DFT results

YNi5Ga7 (Imm2)
functional: r²SCAN
colour parameter L*: 74
a*: 1
b*: 0.00
C*: 1

Sr4Au (I4/m)
functional: r²SCAN
shortest Sr–Au bond length: 3.33 Å